{"formula": "InGaP2", "sg": "P3m1", "xc": "DFT (r2SCAN)", "calculated band gap [eV]": 1.03, "lab value": "InGaP2 (phase not stated): band gap 1.8 eV"}
{"formula": "Ag₃PS₄", "sg": "Pmn2₁, orthorhombic", "xc": "G0W0@r²SCAN (with r²SCAN's spin-orbit coupling added)", "calculated least direct gap by G0W0 with spin-orbit coupling [eV]": 2.32, "calculated excess of the least direct gap over the band gap by G0W0 with spin-orbit coupling [eV]": 0.00}